[r2SCAN] Pd4Mg8Sr in I4/mmm, #139: N(E_F) = 0.40 per eV per atom
[r2SCAN] AlVTi2C in P4/mmm, #123: N(E_F) = 0.26 per eV per atom
[r2SCAN] La4IrPtAg2 in P2/m: N(E_F) = 0.71 per eV per atom
[r2SCAN] GaIn2Ca4 in R-3m, #166: N(E_F) = 0.62 per eV per atom
[r2SCAN+rVV10] Ag2K3Cl6 in I4/mmm, #139: N(E_F) = 0.12 per eV per atom
[r2SCAN] In5Au in C2/m, #12: N(E_F) = 0.43 per eV per atom
[r2SCAN] Hf6VBi2 in P-62m: N(E_F) = 0.51 per eV per atom
[r2SCAN] SnNi2As in Pmmn, #59: N(E_F) = 0.62 per eV per atom
[r2SCAN] Cu2CeSi2 in I4/mmm, #139: N(E_F) = 0.42 per eV per atom
[r2SCAN] Mn5Ta4Zr in P4/mmm, #123: N(E_F) = 0.36 per eV per atom
[r2SCAN] Al3Au4La2 in Cmce, #64: N(E_F) = 0.48 per eV per atom
[r2SCAN] Zn3CuLa4 in P4/mmm, #123: N(E_F) = 0.96 per eV per atom